Calculated properties

DFT-r2SCAN predicts that Mg5Ag2Ga (Pbam, no. 55) has a mean Mg Bader volume of 7.3 Å³, a mean Ag Bader volume of 39.4 Å³ and a mean Ga Bader volume of 37.7 Å³.
BSE on r²SCAN gives AuIn3O6 (C2/m, no. 12) an oxygen K-edge XANES linear dichroic signal of 2.03 Mb and a Bethe-Salpeter exciton binding energy E_b of the first O 1s absorption peak of 0.8 eV.
r²SCAN shifted to the HSE06 gap predicts that Ba2Sr2CaTi5O15 (Pm, no. 6) has a direct absorption edge (α = 1 μm⁻¹) of 3.98 eV, a theoretical absorption edge offset above E_g of 0.55 eV, a direct absorption edge (α = 10 μm⁻¹) of 4.37 eV, an α_direct at λ = 589 nm of 0.00 per μm and an ideal solar cell efficiency η (thickness L = 0.5 μm, direct absorption) of 0.0 %.
r²SCAN+rVV10 predicts that LaZnAsSe (R-3m, no. 166) has a gravimetric heat capacity at constant volume (298 K) of 0.269 J/(g K).